First-principles data

rhombohedral ordered Hg0.8Zn0.2Te (R3m); r2SCAN+rVV10 (remark: may be too low, without LO-TO splitting); phonon cut-off frequency ν_max 183 cm⁻¹
tetragonal BiGaCrO6 (P4_2nm); DFT (r2SCAN); phonon cut-off frequency ν_max 738 cm⁻¹; centroid of the phonon DOS 368 cm⁻¹; θD (from mean phonon frequency) 705 K; width of the largest phonon bandgap 12 cm⁻¹; zero-point energy 68.4 meV atom⁻¹; specific heat cv at 298 K 0.398 J g⁻¹ K⁻¹